- monoclinic Ba$_{2}$Ca$_{2}$Sn$_{2}$AsP$_{3}$ in Cm: PBEsol unit-cell volume 558.2 Å³, number of formula units Z 2
- Ca3Co5Al2Si5 in Pmm2: r2SCAN unit-cell volume (15 atoms) 231.4 Å³
- tetragonal Th$_{4}$O$_{4}$Se$_{3}$S in I4mm: SevenNet-0 (machine-learned potential) unit-cell volume 457.0 Å³, number of formula units Z 2
- rhombohedral AuNbN$_{2}$ in R$\bar{3}$m: PET-OMAD-S (machine-learned potential) unit-cell volume (hexagonal axes) 156.2 Å³, number of formula units Z 3
- trigonal Ga$_{2}$AlP$_{3}$ in P3m1: PBEsol unit-cell volume 242.7 Å³, number of atoms in the cell 12
- Sr3Bi2Al2O3 in R32: r2SCANh unit-cell volume (hexagonal axes, 30 atoms) 732.6 Å³, volume per atom 24.42 Å³
- KSnC3Sb in P-3m1: r2SCAN+rVV10 unit-cell volume 246.8 Å³, number of formula units Z 2
- rhombohedral elemental antimony in R$\bar{3}$m: PBEsol unit-cell volume (hexagonal axes) 178.7 Å³, number of atoms in the cell 6
- tetragonal NbW$_{7}$ in P4/mmm: r2SCAN+SOC unit-cell volume (Z = 1) 129.0 Å³
- tetragonal Pt$_{4}$HgCu$_{5}$ in P4/mmm: PET-OMat-S (machine-learned potential) unit-cell volume (Z = 1) 143.5 Å³, volume per atom 14.35 Å³
- γ-TiAl in P4/mmm: r2SCAN unit-cell volume (Z = 1) 32.12 Å³
- monoclinic Be$_{2}$(PO$_{4}$)F in C2/c: r2SCAN unit-cell volume (Z = 4) 367.0 Å³, volume per atom 11.47 Å³